| Compound | Symmetry | Functional | Result |
|---|---|---|---|
| Ga2S2Te | I41md, No. 109 | PET-OMat-S+D3(BJ) (machine-learned potential) | cell volume V (Z = 4) 500.0 Å³ |
| Mg3SiS4Br2 | P-1, No. 2 | r²SCAN | cell volume V (Z = 2) 435.2 Å³; volume per atom 21.76 Å³ |